{"formula": "tetragonal PuS2", "sg": "P4/nmm, no. 129", "xc": "DFT (r2SCAN)", "unscreened free-carrier plasma energy ħω_p [eV]": 3.80, "smallest principal value of unscreened ħω_p [eV]": 0.11, "lowest plasmon excitation energy [eV]": 18.09, "Q_LSP (−ε′/ε″) at 633 nm": 0.25, "solar absorptivity of the opaque material [%]": 56}
{"formula": "orthorhombic C6H8MnN10O2", "sg": "Aea2, no. 41", "xc": "r2SCAN+rVV10", "average on-site harmonic force constant for manganese [N/m]": 133, "average on-site harmonic force constant for carbon [N/m]": 868, "average on-site harmonic force constant for oxygen [N/m]": 444, "average on-site harmonic force constant for nitrogen [N/m]": 641, "average on-site harmonic force constant for hydrogen [N/m]": 234}